Computed values

LuCu₂O₄ (#15) (at 300 K) was studied in r²SCAN, where its size of cubic forces relative to harmonic forces in per cent for classical thermal motion equals 16, its 100 × τ_4ph⁻¹/τ_total⁻¹ for heat-carrying modes equals 3 and its Wigner coherence term as a percentage of total κL equals 2.
LaGaN₂ (#152) (-2.4% uniaxial strain along [0001]) was studied in PBEsol, where its electron band mass equals 1.10 m₀.
Within r²SCAN, BaCa₃ (#225) is found to have an average atomic basin volume of barium from Bader analysis of 43.4 Å³ and an average atomic basin volume of calcium from Bader analysis of 48.8 Å³.
Within r2SCAN+rVV10, cubic sodium chloride (110) on top of orthorhombic HfGeTe₄(010) is found to have an ideal work of separation of 0.23 J/m2, a shortest nearest-neighbor distance across the interface of 3.25 angstrom and an interface dipole barrier of 0.09 eV.
Within HSE06, Cs₂TlCl₃ (#71) (+0.75% biaxial strain in the (001) plane) is found to have a maximum first-shell Cs–neighbour separation r_max of 3.550 angstrom and an out-of-plane strain ε⊥ for the (001) orientation of -0.649 %.
Within r²SCAN, Ho₂SiO₄Se (#57) (at 600 K) is found to have an a-axis lattice thermal conductivity of a single 100 nm grain of 1.2 W m-1 K-1, a lattice contribution to the thermal conductivity along b within one grain of size 100 nm of 1.9 W m-1 K-1 and an intragranular κ_lat along the c axis (grain size 100 nm) of 1.2 W m-1 K-1.
Within r2SCAN+U, CuZnIrO₄ (#74) is found to have a magnitude of CQ(Zn) of 3.81 MHz and a highest nuclear quadrupole resonance frequency of zinc of 1.13 MHz.
Ti₂MnFe (#225) (no spin) was studied in r²SCAN, where its modulus of rigidity (G) equals 87.6 GPa and its Young's modulus equals 229 GPa.
La₄Ti₉Si₄O₃₀ (#12) was studied in r2SCAN+U, where its elastic stiffness constant C44 equals 54.5 GPa, its elastic stiffness constant C55 equals 70.1 GPa, its elastic stiffness constant C66 equals 92.9 GPa, its elastic stiffness constant C15 equals 1.0 GPa, its elastic stiffness constant C25 equals 0.8 GPa and its elastic stiffness constant C35 equals -1.5 GPa.
Within HSE06, AgPb(CO₃)₂ (#15) is found to have a max abs(m) in Ag atomic spheres of 0.48 μB.
CdTaO3F (P21/m) was studied in r²SCAN, where its mean Bader effective charge QB of Cd equals 1.43 e, its mean Bader effective charge QB of Ta equals 2.99 e, its mean Bader effective charge QB of O equals -1.21 e and its mean Bader effective charge QB of F equals -0.78 e.
Within r²SCAN, AcOBr (actinium oxybromide) (#129) is found to have a largest ωLO among the polar modes of 500 cm^-1.
Within r²SCAN, Ti₃Pt₄Bi₄ (#121) is found to have a hull distance of 50 meV atom⁻¹, a cohesive energy per atom of 4.77 eV atom⁻¹, a crystal density of 11.64 g cm⁻³ and a formation energy E_f calculated with spin–orbit coupling (SOC) of -0.525 eV atom⁻¹.
Within PET-OMAD-S (machine-learned potential), TaNiCuAl (#216) is found to have a bulk modulus of 174 GPa.
Mn2NiGaC (P4/mmm) was studied in r²SCAN, where its density of states at the Fermi level equals 0.42 per eV per atom.
Ca₂CuAg (#38) was studied in r²SCAN, where its ratio of absorption cross-section to particle volume for a small sphere suspended in water at wavelengths of 400 to 700 nm equals 40 μm²/μm³ and its ratio of absorption cross-section to particle volume for a small sphere suspended in water at wavelengths of 700 to 1350 nm equals 6.1 μm²/μm³.
LaEuPt₂ (#38) was studied in r²SCAN, where its net spin moment equals 1.77 μ_B/atom.
Within r2SCAN+rVV10, hexagonal gallium(II) sulfide (at 300 K) is found to have a median vg (heat carriers, highest-κ direction) of 2.2 km s⁻¹ and a median relaxation time τ of the heat carriers in the direction of maximum thermal conductivity of 40 ps.
Within r²SCAN, perovskite sodium antimonate (#62) is found to have a r2SCAN high-frequency relative permittivity of 3.89.
LiBaVCl₆ (#149) was studied in r2SCAN+U+rVV10, where its hull distance equals 53 meV atom⁻¹ and its crystal density equals 2.86 g cm⁻³.
A Cl dopant on an O site in DyNbO₄ (dysprosium niobate) (#88) was studied in r2SCAN with HSE06 band edges, where its no. of unpaired electrons for defect charge +1 equals 0.00, its no. of unpaired electrons for defect charge 0 equals 1 and its no. of unpaired electrons for defect charge -1 equals 0.00.
CuCN (cuprous cyanide) (#183) (on the lattice of AuCN) was studied in r2SCAN+D3(BJ) (remark: without LO-TO splitting), where its ω_max(Γ) equals 2138 cm^-1.
C₅H₈CuO₅ (#14) was studied in r2SCAN+rVV10, where its hull distance equals 131 meV atom⁻¹, its cohesive energy per atom equals 4.63 eV atom⁻¹ and its crystal density equals 2.16 g cm⁻³.
The (010) surface of Sc3Se2S (Immm) (ending in Sc3Se2S over Sc3Se2S) was studied in r²SCAN, where its outward relaxation of surface S atoms relative to the slab center equals 0.13 angstrom and its outward relaxation of surface Se atoms relative to the slab center equals 0.27 angstrom.
Ba2GaSe4 (P21/m) was studied in r2SCAN+rVV10, where its heat of formation equals -1.65 eV atom⁻¹.
Within r2SCAN+rVV10, La₂Y₂CBi₂ (#139) is found to have an unscreened plasma energy of the conduction electrons of 2.67 eV, a lowest of the three principal unscreened plasma energies of 2.41 eV, a lowest bulk plasmon energy of 11.18 eV, a solar absorptivity of the opaque material of 60 %, a visible light transmission (VLT) through a 10 nm film of 40 % and a spectral width of the indefinite-permittivity range of 0.00 eV.
Within r2SCAN+rVV10, P63/mmc V2AlC(0001) on I-42m Cu2CdGeSe4(103) (remark: this method failed a lab check: work of separation) is found to have an ideal work of separation of 3.22 J/m2.
Within vdW-DF-cx, Ba₂CuO₂F (#166) is found to have a bulk modulus of 47 GPa.
cubic cadmium selenide (110) on top of α-CaF₂(110) was studied in r2SCAN+rVV10, where its ideal work of separation equals 0.30 J/m2, its shortest nearest-neighbor distance across the interface equals 2.26 angstrom and its interface dipole barrier equals 1.03 eV.
Cs₃TbDy₂Se₆ (#12) was studied in r2SCAN+rVV10, where its electron band mass equals 0.46 m₀.
amorphous 92Al₂O₃-8Sc₂O₃ (mol%) was studied in r2SCAN+rVV10 (remark: a learned potential made the glass), where its Cahill minimum lattice thermal conductivity at 300 K equals 1.4 W m-1 K-1, its Cahill-Pohl minimum thermal conductivity at high temperature equals 1.9 W m-1 K-1, its longitudinal wave velocity equals 7.97 km s⁻¹ and its shear sound velocity equals 4.35 km s⁻¹.
Within PBEsol, Li₂Be₂PAs (#187) is found to have a bulk modulus of 55 GPa.